Computed values

[r2SCAN+rVV10] Ir₃Ni₃Cd₂ (space group Pmmm) (remark: another spin order may be lower): total spin moment = 2.43 μB per formula unit
[r2SCAN+rVV10] Rb₂Mn₃Se₄ (space group Ibam): total spin moment = 0.00 μB per formula unit
[N12] Zr₂Co₆B (space group Fm3̄m): total spin moment = 2.51 μB per formula unit
[r2SCAN+rVV10] (NO)(PF6) (space group P1): total spin moment = 0.00 μB per formula unit